DFT results

r2SCAN with HSE06's shift run on Si₇₄N₂₀C₆ glass (ρ = 2.203 g/cm³) (remark: a learned potential made the glass; this method failed a lab check: refractive index) finished: real part of the refractive index at 633 nm = 3.552
r2SCAN with HSE06's shift run on SiO₂–SnO₂–In₂O₃–ZnO glass (33.3 mol% SiO₂, 33.3 mol% SnO₂, 14.9 mol% In₂O₃, 18.4 mol% ZnO) (remark: a learned potential made the glass) finished: real part of the refractive index at 633 nm = 1.887
r2SCAN with HSE06's shift run on ZnO–HfO₂–SiO₂ glass (72 mol% ZnO, 14 mol% HfO₂, 14 mol% SiO₂) (remark: a learned potential made the glass) finished: real part of the refractive index at 633 nm = 1.920
r2SCAN with HSE06's shift run on Si₇₆N₂₄ glass (ρ = 2.615 g/cm³) (remark: a learned potential made the glass; this method failed a lab check: refractive index) finished: real part of the refractive index at 633 nm = 3.532
r2SCAN with HSE06's shift run on In₂O₃–Ga₂O₃–GeO₂ glass (35.4 mol% In₂O₃, 22 mol% Ga₂O₃, 42.5 mol% GeO₂) (remark: a learned potential made the glass) finished: real part of the refractive index at 633 nm = 1.935